Simulation summary

tolbachite (CuCl2) by r2SCAN+rVV10 => rate of change of the band gap with pressure -58.0 meV/GPa, theoretical volume deformation potential of the band gap aV 1.03 eV, theoretical change in the smallest direct energy gap per unit volumetric strain 0.85 eV, d ln M/d ln V 0.09, bulk modulus under hydrostatic loading 17.8 GPa
cesium silver chloride Cs2AgCl3 in Pnma by r2SCAN+rVV10 => rate of change of the band gap with pressure 96.9 meV/GPa, theoretical volume deformation potential of the band gap aV -1.84 eV, theoretical change in the smallest direct energy gap per unit volumetric strain -1.84 eV, bulk modulus under hydrostatic loading 18.9 GPa
HgCd2S3 in Cc by r2SCAN+rVV10 => rate of change of the band gap with pressure 30.4 meV/GPa, theoretical volume deformation potential of the band gap aV -1.91 eV, theoretical change in the smallest direct energy gap per unit volumetric strain -1.91 eV, bulk modulus under hydrostatic loading 62.7 GPa
rubidium copper palladium selenide RbCuPdSe5 in P21/m by r²SCAN => rate of change of the band gap with pressure -1.4 meV/GPa, theoretical volume deformation potential of the band gap aV 0.03 eV, theoretical change in the smallest direct energy gap per unit volumetric strain -0.25 eV, bulk modulus under hydrostatic loading 24.6 GPa
ZrOF2 in Pnna by r²SCAN => rate of change of the band gap with pressure 21.1 meV/GPa, theoretical volume deformation potential of the band gap aV -0.52 eV, theoretical change in the smallest direct energy gap per unit volumetric strain -0.50 eV, bulk modulus under hydrostatic loading 24.7 GPa
C10H24N2O4 in C2/m by r2SCAN+rVV10 => rate of change of the band gap with pressure -31.0 meV/GPa, theoretical volume deformation potential of the band gap aV 0.31 eV, theoretical change in the smallest direct energy gap per unit volumetric strain 0.24 eV, bulk modulus under hydrostatic loading 10.1 GPa
CaMnAl4SiO3(PO4)3(OH)5 in C2/m by r2SCAN+U => rate of change of the band gap with pressure 25.2 meV/GPa, theoretical volume deformation potential of the band gap aV -2.75 eV, theoretical change in the smallest direct energy gap per unit volumetric strain -2.74 eV, d ln M/d ln V 0.01, bulk modulus under hydrostatic loading 109 GPa
CaBF5 in C2/c by r²SCAN => rate of change of the band gap with pressure 114 meV/GPa, theoretical volume deformation potential of the band gap aV -1.01 eV, theoretical change in the smallest direct energy gap per unit volumetric strain -1.01 eV, bulk modulus under hydrostatic loading 8.8 GPa
barium iridium fluoride BaIrF6 in R-3m by r²SCAN => rate of change of the band gap with pressure -7.4 meV/GPa, theoretical volume deformation potential of the band gap aV 0.42 eV, theoretical change in the smallest direct energy gap per unit volumetric strain 0.42 eV, d ln M/d ln V 0.04, bulk modulus under hydrostatic loading 57.3 GPa
LiSH·H2O in C2/m by r2SCAN+rVV10 => rate of change of the band gap with pressure 144 meV/GPa, theoretical volume deformation potential of the band gap aV -3.07 eV, theoretical change in the smallest direct energy gap per unit volumetric strain -2.34 eV, bulk modulus under hydrostatic loading 21.4 GPa
Cu4Te5O12Cl4 in P4/n by r²SCAN => rate of change of the band gap with pressure 9.3 meV/GPa, theoretical volume deformation potential of the band gap aV -0.43 eV, theoretical change in the smallest direct energy gap per unit volumetric strain -0.39 eV, d ln M/d ln V 0.11, bulk modulus under hydrostatic loading 45.9 GPa
NaH3Se2O6 in P21/c by r²SCAN => rate of change of the band gap with pressure -37.8 meV/GPa, theoretical volume deformation potential of the band gap aV 0.74 eV, theoretical change in the smallest direct energy gap per unit volumetric strain 0.08 eV, bulk modulus under hydrostatic loading 19.5 GPa
ordered Ba0.5Ca0.5Ga2O4 in Imm2 by r²SCAN => rate of change of the band gap with pressure 26.8 meV/GPa, theoretical volume deformation potential of the band gap aV -2.45 eV, theoretical change in the smallest direct energy gap per unit volumetric strain -2.43 eV, bulk modulus under hydrostatic loading 91.3 GPa
CuGa5S8 in C2 by r²SCAN => rate of change of the band gap with pressure 63.9 meV/GPa, theoretical volume deformation potential of the band gap aV -3.31 eV, theoretical change in the smallest direct energy gap per unit volumetric strain -3.31 eV, bulk modulus under hydrostatic loading 51.9 GPa
gadolinium copper oxide GdCuO3 in R-3c by r²SCAN => rate of change of the band gap with pressure 0.8 meV/GPa, theoretical volume deformation potential of the band gap aV -0.15 eV, theoretical change in the smallest direct energy gap per unit volumetric strain -0.48 eV, d ln M/d ln V 0.07, bulk modulus under hydrostatic loading 188 GPa
ordered Mg0.25Zn0.75Se in I-42m by r²SCAN => rate of change of the band gap with pressure 70.2 meV/GPa, theoretical volume deformation potential of the band gap aV -4.27 eV, theoretical change in the smallest direct energy gap per unit volumetric strain -4.27 eV, bulk modulus under hydrostatic loading 60.8 GPa
CsHSO4 in P21/c by r²SCAN => rate of change of the band gap with pressure 239 meV/GPa, theoretical volume deformation potential of the band gap aV -4.24 eV, theoretical change in the smallest direct energy gap per unit volumetric strain -4.19 eV, bulk modulus under hydrostatic loading 17.7 GPa
monoclinic RbH2PO4 in P21/c by r²SCAN => rate of change of the band gap with pressure 150 meV/GPa, theoretical volume deformation potential of the band gap aV -3.70 eV, theoretical change in the smallest direct energy gap per unit volumetric strain -3.70 eV, bulk modulus under hydrostatic loading 24.6 GPa
strontium chromium titanium oxide Sr3CrTi2O9 in C2/m by r2SCAN+U => rate of change of the band gap with pressure -2.7 meV/GPa, theoretical volume deformation potential of the band gap aV 0.50 eV, theoretical change in the smallest direct energy gap per unit volumetric strain 0.50 eV, d ln M/d ln V 0.54, bulk modulus under hydrostatic loading 188 GPa
Ba4BiAsO in I4mm by r2SCAN+rVV10 => rate of change of the band gap with pressure -42.7 meV/GPa, theoretical volume deformation potential of the band gap aV 1.60 eV, theoretical change in the smallest direct energy gap per unit volumetric strain 1.60 eV, bulk modulus under hydrostatic loading 37.4 GPa
CH3N4NaO2 in P21/c by r2SCAN+rVV10 => rate of change of the band gap with pressure -13.1 meV/GPa, theoretical volume deformation potential of the band gap aV 0.35 eV, theoretical change in the smallest direct energy gap per unit volumetric strain 0.39 eV, bulk modulus under hydrostatic loading 26.9 GPa
C12H14Cl4N4O2Pt in P-1 by r2SCAN+rVV10 => rate of change of the band gap with pressure 71.2 meV/GPa, theoretical volume deformation potential of the band gap aV -1.13 eV, theoretical change in the smallest direct energy gap per unit volumetric strain -1.40 eV, bulk modulus under hydrostatic loading 15.8 GPa
calcium hafnium oxide Ca2HfO4 in Pbam by r²SCAN => rate of change of the band gap with pressure 8.0 meV/GPa, theoretical volume deformation potential of the band gap aV -1.08 eV, theoretical change in the smallest direct energy gap per unit volumetric strain -1.08 eV, bulk modulus under hydrostatic loading 135 GPa
barium strontium sulfide BaSr5S6 in C2/m by r2SCAN+rVV10 => rate of change of the band gap with pressure -37.3 meV/GPa, theoretical volume deformation potential of the band gap aV 1.97 eV, theoretical change in the smallest direct energy gap per unit volumetric strain 2.17 eV, bulk modulus under hydrostatic loading 52.7 GPa
vanadium cobalt arsenide V4Co5As5 in I-4 by r²SCAN => rate of change of the band gap with pressure 2.2 meV/GPa, theoretical volume deformation potential of the band gap aV -0.40 eV, theoretical change in the smallest direct energy gap per unit volumetric strain -0.73 eV, bulk modulus under hydrostatic loading 176 GPa
Cs2I4O11 in P63 by r²SCAN => rate of change of the band gap with pressure 12.4 meV/GPa, theoretical volume deformation potential of the band gap aV -0.37 eV, theoretical change in the smallest direct energy gap per unit volumetric strain -0.63 eV, bulk modulus under hydrostatic loading 29.7 GPa
calcium aluminum arsenide Ca3Al2As4 in C2/c by r²SCAN => rate of change of the band gap with pressure -44.1 meV/GPa, theoretical volume deformation potential of the band gap aV 2.37 eV, theoretical change in the smallest direct energy gap per unit volumetric strain 2.37 eV, bulk modulus under hydrostatic loading 53.7 GPa
AgIn2SbTe2 in Cmc21 by r2SCAN+rVV10 => rate of change of the band gap with pressure 34.9 meV/GPa, theoretical volume deformation potential of the band gap aV -1.39 eV, theoretical change in the smallest direct energy gap per unit volumetric strain -1.35 eV, bulk modulus under hydrostatic loading 40.0 GPa
Gd2CN3I in Cmmm by r²SCAN => rate of change of the band gap with pressure 5.5 meV/GPa, theoretical volume deformation potential of the band gap aV -0.46 eV, theoretical change in the smallest direct energy gap per unit volumetric strain -0.46 eV, d ln M/d ln V 0.01, bulk modulus under hydrostatic loading 84.1 GPa
Eu3Ba3NaSi6O20 in Ama2 by r²SCAN => rate of change of the band gap with pressure 15.4 meV/GPa, theoretical volume deformation potential of the band gap aV -1.40 eV, theoretical change in the smallest direct energy gap per unit volumetric strain -1.47 eV, d ln M/d ln V 0.13, bulk modulus under hydrostatic loading 90.8 GPa
rubidium strontium vanadium sulfide RbSrVS4 in P21/m by r2SCAN+rVV10 => rate of change of the band gap with pressure -50.6 meV/GPa, theoretical volume deformation potential of the band gap aV 0.99 eV, theoretical change in the smallest direct energy gap per unit volumetric strain -0.19 eV, bulk modulus under hydrostatic loading 19.5 GPa
GaBiCaB2O7 in Cmm2 by r²SCAN => rate of change of the band gap with pressure 5.9 meV/GPa, theoretical volume deformation potential of the band gap aV -0.91 eV, bulk modulus under hydrostatic loading 152 GPa